Within derived from harmonic phonons (r2SCAN+U, with PBE+U's Born charges), NiAs2O6 in P-31m, trigonal is found to have a harmonic volumetric phonon heat capacity ρc_v at 298 K calculated with r²SCAN+U of 2.86 MJ/(m³·K).

Within derived from harmonic phonons (r2SCAN+U, with PBEsol+U's Born charges), Li3CoF5 in P3, trigonal is found to have a harmonic volumetric phonon heat capacity ρc_v at 298 K calculated with r²SCAN+U of 3.64 MJ/(m³·K).